| Crystal | Space group | Theory | Mean imaginary part of the interband dielectric function from 800 to 2500 nm |
|---|---|---|---|
| ZrCo₂Ga₅ | I4/mmm | r2SCAN meta-GGA | 30 |
| NbRu₂Pd | P4/mmm | r2SCAN meta-GGA | 42 |